Computed values

compound	space group	method	result
Sn₂OBr₂	C2/m, monoclinic	r²SCAN+rVV10 shifted to the HSE06 gap	refractive index n (λ → ∞) 2.46; optical dielectric constant 6.04; 589 nm refractive index 2.78; optical birefringence (λ → ∞) 0.669; 589 nm birefringence 1.145; photon energy at which the direct absorption coefficient reaches 1 μm⁻¹ 2.30 eV
C16H10S2	P-1	r²SCAN+rVV10 shifted to the HSE06 gap	refractive index n (λ → ∞) 1.95; optical dielectric constant 3.80; 589 nm refractive index 2.04; optical birefringence (λ → ∞) 0.231; 589 nm birefringence 0.290; Abbe number (νd) 13
Ba3P2	I-42d	r²SCAN+rVV10 shifted to the HSE06 gap	refractive index n (λ → ∞) 3.04; optical dielectric constant 9.22; 589 nm refractive index 3.50; optical birefringence (λ → ∞) 0.247; 589 nm birefringence 0.021; photon energy at which the direct absorption coefficient reaches 1 μm⁻¹ 0.88 eV
YCeTl₂S₄	P2/m, monoclinic	r²SCAN+rVV10 shifted to the HSE06 gap	refractive index n (λ → ∞) 2.38; optical dielectric constant 5.67; 589 nm refractive index 2.49; optical birefringence (λ → ∞) 0.034; 589 nm birefringence 0.037; photon energy at which the direct absorption coefficient reaches 1 μm⁻¹ 2.57 eV